Computed values

zircon-type LuPO4 in I4_1/amd was studied in DFT-r2SCAN, where its static dielectric constant equals 8.7.